DFT results

La2Au4AgAl (R-3m) / MACE-MPA-0 (machine-learned potential) / cell volume (hexagonal axes): 549.0 Å³ / number of atoms in the cell: 24 / volume per atom: 22.87 Å³
MgRh2TiO6 (R3) / r²SCAN+U / conventional cell volume (hexagonal axes, Z = 3): 310.2 Å³
barium titanium selenide (P4mm) / MACE-MPA-0 (machine-learned potential) / conventional cell volume (5 atoms): 133.0 Å³
Cs2ThBr6 (Fm-3m) / GGA-PBEsol / volume of the unit cell: 1379 Å³ / number of formula units Z: 4
Mg5Ir6Al (Immm) / HSE06 hybrid DFT / volume of the conventional unit cell: 345.5 Å³ / number of formula units Z: 2
Ag3PtSbTe4 (P21) / r²SCAN+rVV10 / conventional cell volume: 892.1 Å³ / number of atoms in the cell: 36
Mn3Sn (Fm-3m) / r²SCAN+rVV10 (remark: not the ground state; doubtful) / cell volume: 256.4 Å³ / number of atoms in the cell: 16 / volume per atom: 16.03 Å³
AcSi2H (P3m1) / r2SCAN meta-GGA / cell volume V: 73.60 Å³ / number of atoms in the cell: 4 / volume per atom: 18.40 Å³
chromium(III) fluoride (P4/mbm) / r²SCAN+U / cell volume V: 104.9 Å³ / number of formula units Z: 2
potassium cyanate (Ima2) / r2SCAN meta-GGA / unit cell volume: 255.0 Å³ / number of formula units Z: 4 / volume per atom: 15.94 Å³
Ni4Ir3 (I4/mmm) / r2SCAN meta-GGA / unit cell volume (Z = 2): 172.9 Å³
SrMoAsO6 (P312) / GGA-PBEsol / conventional cell volume: 120.1 Å³ / number of formula units Z: 1
rocksalt europium selenide / HSE06 hybrid DFT / unit cell volume: 239.8 Å³ / number of atoms in the cell: 8 / volume per atom: 29.98 Å³
δ-vanadium nitride / CHGNet 0.3.0 (machine-learned potential) / cell volume V (8 atoms): 70.27 Å³
orthorhombic copper germanium selenide (Imm2) / GGA-PBEsol / conventional cell volume (Z = 2): 255.6 Å³ / volume per atom: 21.30 Å³
LaTe3S (P4/nmm) / r²SCAN+rVV10 / conventional cell volume (10 atoms): 299.3 Å³ / volume per atom: 29.93 Å³